Q: What does r²SCAN give for perovskite-type Sc$_3$InB?
A: The heat of formation is -0.49 eV per atom.

Q: What does r2SCAN+rVV10 give for HfTe (P$\bar{6}$m2)?
A: The net spin moment is 0.00 Bohr magnetons per atom.

Q: What does r²SCAN give for ZrVO$_3$(PO$_4$) (P$\bar{3}$)?
A: The static dielectric constant κ is 10.6.

Task: estimate the PET-OMAD-S (machine-learned potential) result for KLi$_2$Sb (Fm$\bar{3}$m).
Answer: longitudinal sound velocity v$_l$ (polycrystalline) 3.758 km/s, transverse elastic wave velocity in the polycrystal 2.147 km/s and Debye temperature derived from elastic moduli 251.7 K